{"compound": "Pd15FeHf4", "space_group": "P4/mmm, No. 123", "method": "DFT-r2SCAN", "unit cell volume [Å³]": 310.2, "number of atoms in the cell": 20, "volume per atom [Å³]": 15.51}
{"compound": "TiTaNi2Al2Si2", "space_group": "Pmm2", "method": "optB86b-vdW", "conventional cell volume (Z = 1) [Å³]": 110.7}
{"compound": "C4Br4S3", "space_group": "P-1, No. 2", "method": "rVV10", "unit cell volume (Z = 2) [Å³]": 491.9}
{"compound": "ordered CdSe0.375Te0.625", "space_group": "Pm, No. 6", "method": "bond-order (force field)", "unit cell volume (16 atoms) [Å³]": 503.6, "volume per atom [Å³]": 31.47}
{"compound": "Hf2CN4", "space_group": "P-3m1, No. 164", "method": "optB88-vdW", "cell volume [Å³]": 87.12, "number of atoms in the cell": 7, "volume per atom [Å³]": 12.45}
{"compound": "Lu4B2O9", "space_group": "P1, No. 1", "method": "PBE0", "unit-cell volume [Å³]": 181.5, "number of formula units Z": 1}
{"compound": "Zn4YMg3", "space_group": "P4/mmm, No. 123", "method": "DFT-r2SCAN", "cell volume V (8 atoms) [Å³]": 149.2}
{"compound": "SbTeSe4", "space_group": "C2/c, No. 15", "method": "r2SCAN+D3(BJ)", "conventional cell volume [Å³]": 1288, "number of atoms in the cell": 48}
{"compound": "SnSb2Te3", "space_group": "P3m1, No. 156", "method": "r2SCAN+rVV10", "volume of the conventional unit cell (Z = 3) [Å³]": 577.8}
{"compound": "AuSe", "space_group": "C2/m, No. 12", "method": "vdW-DF3-opt2", "unit cell volume (Z = 4) [Å³]": 183.7, "volume per atom [Å³]": 22.96}
{"compound": "Sr2GeO4", "space_group": "P21/m", "method": "MS-B86bl", "unit-cell volume [Å³]": 230.8, "number of atoms in the cell": 14, "volume per atom [Å³]": 16.48}
{"compound": "Cs3H2F", "space_group": "Immm, No. 71", "method": "PBE0-1/3+SOC", "unit cell volume [Å³]": 365.7, "number of atoms in the cell": 12}
{"compound": "Pt2YCa", "space_group": "Amm2, No. 38", "method": "PET-OMAD-S (machine-learned potential)", "unit cell volume [Å³]": 173.1, "number of formula units Z": 2}
{"compound": "GaMoAs", "space_group": "I4mm, No. 107", "method": "MACE-MPA-0 (machine-learned potential)", "volume of the conventional unit cell [Å³]": 92.09, "number of formula units Z": 2}
{"compound": "AlAg2Sc", "space_group": "Fm-3m, No. 225", "method": "DFT-r2SCAN", "conventional cell volume (16 atoms) [Å³]": 282.9}
{"compound": "SnHgCs2S4", "space_group": "C2/m, No. 12", "method": "r2SCAN+rVV10", "cell volume V [Å³]": 1071, "number of formula units Z": 4}